Simulation summary

ScNi2B4 (Immm); DFT (r2SCAN); bulk modulus 222 GPa
AlAu$_{7}$Ag$_{4}$ (P$\bar{3}$m1, trigonal); DFT (r2SCAN); volume 17.3 Å³ per atom
Sn$_{3}$AuNa$_{2}$ (P6$_{3}$/mmc, hexagonal); DFT (r2SCAN); elastic constant (C11) 85.8 GPa; elastic constant (C12) 40.9 GPa; elastic constant (C13) 17.8 GPa; elastic constant (C33) 61.5 GPa; elastic constant (C44) 14.9 GPa
Tl3Ce3NpSe8 (R-3m); hybrid DFT (HSE06); calculated least direct gap 1.66 eV
Al$_{4}$Ag$_{4}$Sc$_{3}$ (Immm, orthorhombic); DFT (r2SCAN); shear modulus 54.6 GPa; Young's modulus 137 GPa; Poisson ratio 0.25; density 5.54 g/cm³; hydrostatic bulk modulus 91.1 GPa; universal anisotropy index 0.20
TiAl(101)/AlN(11$\bar{2}$0) (wurtzite structure); r2SCAN+rVV10 with HSE06 band edges; electron barrier 2.51 eV
Fe$_{2}$Cu$_{4}$O$_{5}$ (I$\bar{4}$2d, tetragonal); r2SCAN+U; density 4.73 g/cm³; energy above competing phases 236 meV/atom
Al$_{3}$GaAg$_{4}$Ca$_{2}$ (P$\bar{4}$m2, tetragonal); DFT (r2SCAN); mean Bader basin volume (Ca) 14.9 Å³; mean Bader basin volume (Ag) 28.4 Å³; mean Bader basin volume (Ga) 20.1 Å³; mean Bader basin volume (Al) 14.3 Å³
Rh2Al9 (P21/c); DFT (r2SCAN); bulk modulus 115 GPa
LiSr2Si3 (Fddd); r2SCAN + SOC (remark: The undoped crystal's own electrons and holes change the coefficient by 10 μV/K or more up to 10²⁰ per cm³ at 300 K, up to 10²⁰ at 600 K and up to 10²¹ at 900 K, and the second set's often at heavier doping and lower temperature too. Those values, of which some even have their sign reversed, hang on the gap, and on giving electrons and holes the same relaxation time. r2SCAN usually makes a gap too narrow. HSE06 gives these bands no gap); undoped Seebeck coefficient (300 K) 23 μV/K; undoped Seebeck coefficient (600 K) -21 μV/K; undoped Seebeck coefficient (900 K) -46 μV/K
Pd6AgBi (P4/mmm); hybrid DFT (HSE06); density of states within about 0.4 eV of the Fermi level 0.479 states/eV per atom
CdCu$_{2}$SiSe$_{4}$ (Pmn2$_{1}$, orthorhombic); r2SCAN shifted to the HSE06 gap; refractive index at long wavelengths 2.70; electronic permittivity 7.28; refractive index at 589 nm 2.95; birefringence at long wavelengths 0.064; birefringence at 589 nm 0.139; onset of direct absorption at 1 per μm 1.71 eV